{"compound": "Nb5S2", "space_group": "I4/mmm, tetragonal", "method": "r2SCAN+DMFT at 600 K with a fixed double counting, paramagnetic", "charge gap of the paramagnetic DMFT solution [eV]": 0.0, "effective mass enhancement from dynamical mean-field theory": 1.09, "Sommerfeld coefficient γ per formula unit from DMFT [mJ/(mol K²)]": 14.0, "largest instantaneous local magnetic moment along one axis from DMFT [Bohr magnetons]": 1.71, "largest screened local moment along one axis from paramagnetic DMFT [Bohr magnetons]": 0.09}
{"compound": "Mn2AlSn3Si3", "space_group": "Cmmm, orthorhombic", "method": "PBEsol+DMFT at 600 K with a fixed double counting, paramagnetic", "charge gap of the paramagnetic DMFT solution [eV]": 0.0, "effective mass enhancement from dynamical mean-field theory": 1.31, "Sommerfeld coefficient γ per formula unit from DMFT [mJ/(mol K²)]": 12.1, "largest instantaneous local magnetic moment along one axis from DMFT [Bohr magnetons]": 1.78, "DMFT persistent local moment [Bohr magnetons]": 0.48}
{"compound": "V2GaC", "space_group": "P63/mmc", "method": "r2SCAN+DMFT at 600 K with a fixed double counting, paramagnetic", "charge gap of the paramagnetic DMFT solution [eV]": 0.0, "effective mass enhancement from dynamical mean-field theory": 1.21, "Sommerfeld coefficient γ per formula unit from DMFT [mJ/(mol K²)]": 6.2, "largest instantaneous local magnetic moment along one axis from DMFT [Bohr magnetons]": 1.77, "largest screened local moment along one axis from paramagnetic DMFT [Bohr magnetons]": 0.15}
{"compound": "LuMnB2", "space_group": "Pnma, orthorhombic", "system": "double counting: fixed, bands: r2scan, kelvin: 600", "method": "r2SCAN+DMFT at 600 K with a fixed double counting, paramagnetic", "charge gap of the paramagnetic DMFT solution [eV]": 0.0, "DMFT persistent local moment [Bohr magnetons]": 0.59, "largest instantaneous local magnetic moment along one axis from DMFT [Bohr magnetons]": 2.08}
{"compound": "Heusler Co2MnSi", "space_group": "Fm-3m", "system": "double counting: fixed, kelvin: 600", "method": "r2SCAN+DMFT at 600 K with a fixed double counting, paramagnetic", "charge gap of the paramagnetic DMFT solution [eV]": 0.0, "largest screened local moment along one axis from paramagnetic DMFT [Bohr magnetons]": 3.23, "largest instantaneous local magnetic moment along one axis from DMFT [Bohr magnetons]": 3.45, "observed": "Co2MnSi (full-Heusler, Fm-3m): band gap 0 eV (metallic, no gap)"}
{"compound": "Sc2Mn3Si", "space_group": "C2, monoclinic", "system": "double counting: fixed, bands: r2scan, kelvin: 600", "method": "r2SCAN+DMFT at 600 K with a fixed double counting, paramagnetic", "charge gap of the paramagnetic DMFT solution [eV]": 0.0, "largest instantaneous local magnetic moment along one axis from DMFT [Bohr magnetons]": 2.43}
{"compound": "Ni3Pd5Ag", "space_group": "Cmmm, orthorhombic", "method": "PBEsol+DMFT at 600 K with a fixed double counting, paramagnetic", "charge gap of the paramagnetic DMFT solution [eV]": 0.0, "largest instantaneous local magnetic moment along one axis from DMFT [Bohr magnetons]": 1.07, "largest screened local moment along one axis from paramagnetic DMFT [Bohr magnetons]": 0.72}
{"compound": "Ti3OsIr", "space_group": "P4mm, tetragonal", "system": "double counting: fixed, bands: r2scan, kelvin: 600", "method": "r2SCAN+DMFT at 600 K with a fixed double counting, paramagnetic", "charge gap of the paramagnetic DMFT solution [eV]": 0.0, "effective mass enhancement from dynamical mean-field theory": 1.09, "Sommerfeld coefficient γ per formula unit from DMFT [mJ/(mol K²)]": 4.3, "largest screened local moment along one axis from paramagnetic DMFT [Bohr magnetons]": 0.08, "largest instantaneous local magnetic moment along one axis from DMFT [Bohr magnetons]": 1.59}
{"compound": "Ta2WRu", "space_group": "Fm-3m", "method": "r2SCAN+DMFT at 600 K with a fixed double counting, paramagnetic", "charge gap of the paramagnetic DMFT solution [eV]": 0.0, "effective mass enhancement from dynamical mean-field theory": 1.02, "DMFT persistent local moment [Bohr magnetons]": 0.03}
{"compound": "B2 cobalt aluminide", "system": "double counting: fixed, bands: r2scan, kelvin: 600", "method": "r2SCAN+DMFT at 600 K with a fixed double counting, paramagnetic", "charge gap of the paramagnetic DMFT solution [eV]": 0.0, "effective mass enhancement from dynamical mean-field theory": 1.40, "Sommerfeld coefficient γ per formula unit from DMFT [mJ/(mol K²)]": 1.8, "largest screened local moment along one axis from paramagnetic DMFT [Bohr magnetons]": 0.10, "largest instantaneous local magnetic moment along one axis from DMFT [Bohr magnetons]": 1.28, "observed": "CoAl (Pm-3m): band gap 0 eV (metallic, no gap)"}
{"compound": "ThFe2GeC", "space_group": "P4mm, tetragonal", "method": "PBEsol+DMFT at 600 K with a fixed double counting, paramagnetic", "charge gap of the paramagnetic DMFT solution [eV]": 0.0, "effective mass enhancement from dynamical mean-field theory": 1.80, "Sommerfeld coefficient γ per formula unit from DMFT [mJ/(mol K²)]": 13.6, "largest instantaneous local magnetic moment along one axis from DMFT [Bohr magnetons]": 1.98, "largest screened local moment along one axis from paramagnetic DMFT [Bohr magnetons]": 0.70}
{"compound": "Fe3Ga3Si2", "space_group": "P-1", "system": "double counting: fixed, bands: pbesol, kelvin: 300", "method": "PBEsol+DMFT at 300 K with a fixed double counting, paramagnetic", "charge gap of the paramagnetic DMFT solution [eV]": 0.0, "effective mass enhancement from dynamical mean-field theory": 2.03, "Sommerfeld coefficient γ per formula unit from DMFT [mJ/(mol K²)]": 32.9, "largest screened local moment along one axis from paramagnetic DMFT [Bohr magnetons]": 0.61, "largest instantaneous local magnetic moment along one axis from DMFT [Bohr magnetons]": 1.82}
{"compound": "CrTa8Nb7S8", "space_group": "P4mm", "system": "double counting: fixed, bands: pbesol, kelvin: 600", "method": "PBEsol+DMFT at 600 K with a fixed double counting, paramagnetic", "charge gap of the paramagnetic DMFT solution [eV]": 0.0, "DMFT persistent local moment [Bohr magnetons]": 3.54, "instantaneous on-site magnetic moment m_inst (DMFT) [Bohr magnetons]": 3.8}
{"compound": "LiMn4C3", "space_group": "P4/mmm, tetragonal", "system": "double counting: fixed, bands: pbesol, kelvin: 600", "method": "PBEsol+DMFT at 600 K with a fixed double counting, paramagnetic", "charge gap of the paramagnetic DMFT solution [eV]": 0.0, "effective mass enhancement from dynamical mean-field theory": 2.31, "Sommerfeld coefficient γ per formula unit from DMFT [mJ/(mol K²)]": 53.2, "largest screened local moment along one axis from paramagnetic DMFT [Bohr magnetons]": 1.02, "largest instantaneous local magnetic moment along one axis from DMFT [Bohr magnetons]": 2.17}
{"compound": "ZrTi3N4", "space_group": "Cmmm", "method": "r2SCAN+DMFT at 600 K with a fixed double counting, paramagnetic", "charge gap of the paramagnetic DMFT solution [eV]": 0.0, "effective mass enhancement from dynamical mean-field theory": 1.19, "Sommerfeld coefficient γ per formula unit from DMFT [mJ/(mol K²)]": 9.0, "largest instantaneous local magnetic moment along one axis from DMFT [Bohr magnetons]": 1.45, "largest screened local moment along one axis from paramagnetic DMFT [Bohr magnetons]": 0.10}
{"compound": "Co7Ni", "space_group": "Fm-3m, cubic", "system": "double counting: fixed, bands: pbesol, kelvin: 600", "method": "PBEsol+DMFT at 600 K with a fixed double counting, paramagnetic", "charge gap of the paramagnetic DMFT solution [eV]": 0.0, "effective mass enhancement from dynamical mean-field theory": 2.20, "Sommerfeld coefficient γ per formula unit from DMFT [mJ/(mol K²)]": 123.9, "largest screened local moment along one axis from paramagnetic DMFT [Bohr magnetons]": 0.80, "largest instantaneous local magnetic moment along one axis from DMFT [Bohr magnetons]": 1.62}
{"compound": "Mn3GaSiTe6", "space_group": "P31c, trigonal", "system": "double counting: fixed, bands: r2scan, kelvin: 600", "method": "r2SCAN+DMFT at 600 K with a fixed double counting, paramagnetic", "charge gap of the paramagnetic DMFT solution [eV]": 0.0, "largest screened local moment along one axis from paramagnetic DMFT [Bohr magnetons]": 4.32, "largest instantaneous local magnetic moment along one axis from DMFT [Bohr magnetons]": 4.38}
{"compound": "Ti3Ta2C4", "space_group": "C2/m", "method": "r2SCAN+DMFT at 600 K with a fixed double counting, paramagnetic", "charge gap of the paramagnetic DMFT solution [eV]": 0.0, "effective mass enhancement from dynamical mean-field theory": 1.05, "Sommerfeld coefficient γ per formula unit from DMFT [mJ/(mol K²)]": 5.7, "largest instantaneous local magnetic moment along one axis from DMFT [Bohr magnetons]": 1.51, "largest screened local moment along one axis from paramagnetic DMFT [Bohr magnetons]": 0.05}
{"compound": "Ti8Ta18Mn", "space_group": "Im-3m, cubic", "system": "double counting: fixed, bands: r2scan, kelvin: 600", "method": "r2SCAN+DMFT at 600 K with a fixed double counting, paramagnetic", "charge gap of the paramagnetic DMFT solution [eV]": 0.0, "effective mass enhancement from dynamical mean-field theory": 1.21, "Sommerfeld coefficient γ per formula unit from DMFT [mJ/(mol K²)]": 150.9, "DMFT persistent local moment [Bohr magnetons]": 1.64, "instantaneous on-site magnetic moment m_inst (DMFT) [Bohr magnetons]": 2.53}